Simulation summary

We ran r²SCAN on NiTi3S6 [R-3] and found that its N_3d(E$_{F}$) of Ni in states/(eV·Ni atom) is 0.82, its N_3d(E$_{F}$) of Ti in states/(eV·Ti atom) is 0.87 and its N_3p(E$_{F}$) of S in states/(eV·S atom) is 0.10.